Simulation summary

Br₁₆Ir₃Sc₁₂ in P-1 | r²SCAN+rVV10 | B/G: 1.58 | longitudinal sound velocity: 2.63 km/s | shear sound velocity: 1.54 km/s | average sound speed v_avg: 1.71 km/s | Debye temperature T_D: 168 K | minimum lattice thermal conductivity: 0.35 W/m-K
HoTl₃ in Pm-3m | DFT-r2SCAN (remark: metallic, and in good metals electrons carry most of the heat) | B/G: 3.24 | longitudinal sound velocity: 2.52 km/s | shear sound velocity: 1.18 km/s | average sound speed v_avg: 1.33 km/s | Debye temperature T_D: 133 K | minimum lattice thermal conductivity: 0.31 W/m-K
Ag₃Ba₄Te in Pm | DFT-r2SCAN (remark: metallic, and in good metals electrons carry most of the heat) | B/G: 2.31 | longitudinal sound velocity: 2.60 km/s | shear sound velocity: 1.36 km/s | average sound speed v_avg: 1.52 km/s | Debye temperature T_D: 135 K | minimum lattice thermal conductivity: 0.26 W/m-K
Mg₂RhSc₂ in I4/mmm | DFT-r2SCAN (remark: metallic, and in good metals electrons carry most of the heat) | B/G: 2.01 | longitudinal sound velocity: 5.19 km/s | shear sound velocity: 2.84 km/s | average sound speed v_avg: 3.17 km/s | Debye temperature T_D: 344 K | minimum lattice thermal conductivity: 0.81 W/m-K
CuLaO₃ in R-3c | DFT-r2SCAN | B/G: 2.60 | longitudinal sound velocity: 6.07 km/s | shear sound velocity: 3.06 km/s | average sound speed v_avg: 3.43 km/s | Debye temperature T_D: 453 K | minimum lattice thermal conductivity: 1.3 W/m-K
Ni₂Sr₃Zn₄ in C2/m | DFT-r2SCAN (remark: metallic, and in good metals electrons carry most of the heat) | B/G: 2.73 | longitudinal sound velocity: 3.51 km/s | shear sound velocity: 1.74 km/s | average sound speed v_avg: 1.95 km/s | Debye temperature T_D: 205 K | minimum lattice thermal conductivity: 0.48 W/m-K
hexagonal close-packed Na | DFT-r2SCAN (remark: metallic, and in good metals electrons carry most of the heat) | B/G: 2.77 | longitudinal sound velocity: 3.35 km/s | shear sound velocity: 1.65 km/s | average sound speed v_avg: 1.86 km/s | Debye temperature T_D: 165 K | minimum lattice thermal conductivity: 0.33 W/m-K; vs measured: Debye temperature 159 K (hcp, calorimetric, low-temperature limit); Na (Im-3m): transverse speed of sound 1.7 km/s (293 K); Na (cubic, Im-3m): longitudinal speed of sound 3.181 km/s (0 K)
In₅Se₈Zn in F-43m | r²SCAN+rVV10 (remark: metallic, and in good metals electrons carry most of the heat) | B/G: 4.01 | longitudinal sound velocity: 3.72 km/s | shear sound velocity: 1.61 km/s | average sound speed v_avg: 1.82 km/s | Debye temperature T_D: 183 K | minimum lattice thermal conductivity: 0.44 W/m-K
Ca3NiP4 in Immm | DFT-r2SCAN (remark: metallic, and in good metals electrons carry most of the heat) | B/G: 1.83 | longitudinal sound velocity: 6.33 km/s | shear sound velocity: 3.56 km/s | average sound speed v_avg: 3.96 km/s | Debye temperature T_D: 429 K | minimum lattice thermal conductivity: 0.99 W/m-K
CuO₆PtSr₃ in C2/c | DFT-r2SCAN | B/G: 1.96 | longitudinal sound velocity: 5.18 km/s | shear sound velocity: 2.86 km/s | average sound speed v_avg: 3.18 km/s | Debye temperature T_D: 395 K | minimum lattice thermal conductivity: 1.1 W/m-K
Co₂GeO₃ in P-1 | r²SCAN+U | B/G: 2.02 | longitudinal sound velocity: 4.78 km/s | shear sound velocity: 2.61 km/s | average sound speed v_avg: 2.91 km/s | Debye temperature T_D: 374 K | minimum lattice thermal conductivity: 1.0 W/m-K
Tl2ReCl6 in Fm-3m | r²SCAN+rVV10 | B/G: 2.12 | longitudinal sound velocity: 2.62 km/s | shear sound velocity: 1.41 km/s | average sound speed v_avg: 1.57 km/s | Debye temperature T_D: 159 K | minimum lattice thermal conductivity: 0.35 W/m-K
AsErOZn in P4/nmm | DFT-r2SCAN | B/G: 2.17 | longitudinal sound velocity: 4.19 km/s | shear sound velocity: 2.24 km/s | average sound speed v_avg: 2.50 km/s | Debye temperature T_D: 291 K | minimum lattice thermal conductivity: 0.74 W/m-K
C₅H₈AgBrN₂ in C2/c | r²SCAN+rVV10 | B/G: 3.22 | longitudinal sound velocity: 2.70 km/s | shear sound velocity: 1.26 km/s | average sound speed v_avg: 1.42 km/s | Debye temperature T_D: 191 K | minimum lattice thermal conductivity: 0.59 W/m-K
Ir₂Ni₂W₃ in Cmmm | DFT-r2SCAN (remark: metallic, and in good metals electrons carry most of the heat) | B/G: 2.10 | longitudinal sound velocity: 5.40 km/s | shear sound velocity: 2.91 km/s | average sound speed v_avg: 3.25 km/s | Debye temperature T_D: 405 K | minimum lattice thermal conductivity: 1.1 W/m-K
Mn₂S₆Te in C2/m | r²SCAN+rVV10 | B/G: 1.77 | longitudinal sound velocity: 4.01 km/s | shear sound velocity: 2.28 km/s | average sound speed v_avg: 2.53 km/s | Debye temperature T_D: 275 K | minimum lattice thermal conductivity: 0.63 W/m-K
B₂IrRuSr in I-4m2 | DFT-r2SCAN (remark: metallic, and in good metals electrons carry most of the heat) | B/G: 1.75 | longitudinal sound velocity: 4.73 km/s | shear sound velocity: 2.69 km/s | average sound speed v_avg: 3.00 km/s | Debye temperature T_D: 349 K | minimum lattice thermal conductivity: 0.86 W/m-K
cubic HfO₇P₂ in Pa-3 | DFT-r2SCAN | B/G: 2.59 | longitudinal sound velocity: 7.39 km/s | shear sound velocity: 3.73 km/s | average sound speed v_avg: 4.18 km/s | Debye temperature T_D: 505 K | minimum lattice thermal conductivity: 1.4 W/m-K
InTh₂ in I4/mcm | DFT-r2SCAN (remark: metallic, and in good metals electrons carry most of the heat) | B/G: 2.43 | longitudinal sound velocity: 3.19 km/s | shear sound velocity: 1.64 km/s | average sound speed v_avg: 1.84 km/s | Debye temperature T_D: 175 K | minimum lattice thermal conductivity: 0.37 W/m-K
CuO₄Se in C222₁ | DFT-r2SCAN | B/G: 1.21 | longitudinal sound velocity: 3.72 km/s | shear sound velocity: 2.33 km/s | average sound speed v_avg: 2.57 km/s | Debye temperature T_D: 318 K | minimum lattice thermal conductivity: 0.80 W/m-K
Ni2Cu2Ga in C2/m | DFT-r2SCAN (remark: metallic, and in good metals electrons carry most of the heat) | B/G: 3.36 | longitudinal sound velocity: 5.25 km/s | shear sound velocity: 2.43 km/s | average sound speed v_avg: 2.73 km/s | Debye temperature T_D: 362 K | minimum lattice thermal conductivity: 1.1 W/m-K
Ca₄GeIn₃ in P4/mmm | DFT-r2SCAN (remark: metallic, and in good metals electrons carry most of the heat) | B/G: 2.06 | longitudinal sound velocity: 3.86 km/s | shear sound velocity: 2.09 km/s | average sound speed v_avg: 2.34 km/s | Debye temperature T_D: 232 K | minimum lattice thermal conductivity: 0.50 W/m-K
P₂S₇Zr in Fddd | r²SCAN+rVV10 | B/G: 1.36 | longitudinal sound velocity: 3.85 km/s | shear sound velocity: 2.35 km/s | average sound speed v_avg: 2.59 km/s | Debye temperature T_D: 268 K | minimum lattice thermal conductivity: 0.57 W/m-K
Cu₂InMg in Fm-3m | DFT-r2SCAN (remark: metallic, and in good metals electrons carry most of the heat) | B/G: 2.17 | longitudinal sound velocity: 4.63 km/s | shear sound velocity: 2.48 km/s | average sound speed v_avg: 2.77 km/s | Debye temperature T_D: 330 K | minimum lattice thermal conductivity: 0.85 W/m-K
Ca₂OSc₂Sn₂ in I4/mmm | DFT-r2SCAN (remark: metallic, and in good metals electrons carry most of the heat) | B/G: 1.49 | longitudinal sound velocity: 5.30 km/s | shear sound velocity: 3.15 km/s | average sound speed v_avg: 3.49 km/s | Debye temperature T_D: 365 K | minimum lattice thermal conductivity: 0.80 W/m-K
Ba3P2 in I-42d | r²SCAN+rVV10 | B/G: 1.69 | longitudinal sound velocity: 3.53 km/s | shear sound velocity: 2.03 km/s | average sound speed v_avg: 2.25 km/s | Debye temperature T_D: 205 K | minimum lattice thermal conductivity: 0.39 W/m-K
Ag₂CuF₆Zn in P2₁/c | DFT-r2SCAN | B/G: 3.51 | longitudinal sound velocity: 4.24 km/s | shear sound velocity: 1.93 km/s | average sound speed v_avg: 2.17 km/s | Debye temperature T_D: 279 K | minimum lattice thermal conductivity: 0.84 W/m-K
AlCo₂Fe₂GaV₂ in P-4m2 | DFT-r2SCAN (remark: metallic, and in good metals electrons carry most of the heat) | B/G: 1.55 | longitudinal sound velocity: 6.71 km/s | shear sound velocity: 3.95 km/s | average sound speed v_avg: 4.38 km/s | Debye temperature T_D: 572 K | minimum lattice thermal conductivity: 1.6 W/m-K
NiO₂Zn in R-3m | r²SCAN+U | B/G: 2.37 | longitudinal sound velocity: 6.79 km/s | shear sound velocity: 3.53 km/s | average sound speed v_avg: 3.95 km/s | Debye temperature T_D: 556 K | minimum lattice thermal conductivity: 1.7 W/m-K
Ti4IrZn in P4/mmm | DFT-r2SCAN (remark: metallic, and in good metals electrons carry most of the heat) | B/G: 1.89 | longitudinal sound velocity: 5.70 km/s | shear sound velocity: 3.18 km/s | average sound speed v_avg: 3.54 km/s | Debye temperature T_D: 421 K | minimum lattice thermal conductivity: 1.1 W/m-K
BiIn₂Pt₉ in P4/mmm | DFT-r2SCAN (remark: metallic, and in good metals electrons carry most of the heat) | B/G: 3.49 | longitudinal sound velocity: 3.96 km/s | shear sound velocity: 1.80 km/s | average sound speed v_avg: 2.03 km/s | Debye temperature T_D: 237 K | minimum lattice thermal conductivity: 0.65 W/m-K
In₂S in R-3m | r²SCAN+rVV10 (remark: metallic, and in good metals electrons carry most of the heat) | B/G: 2.79 | longitudinal sound velocity: 3.23 km/s | shear sound velocity: 1.59 km/s | average sound speed v_avg: 1.79 km/s | Debye temperature T_D: 183 K | minimum lattice thermal conductivity: 0.42 W/m-K